Calculated properties

With vdW-DF-cx, we obtain for scheelite-type BaMoO<sub>4</sub> a unit cell volume of 396.0 Å³ and a number of formula units Z of 4.